When Ba$_{8}$Bi$_{4}$Rh$_{3}$IrO$_{20}$ (#1) is calculated with r2SCAN with spin-orbit coupling, the overall share of the conduction edge's spins on one axis in r2SCAN is 81 % and the valley splitting of the valence edge in r2SCAN is 56 meV.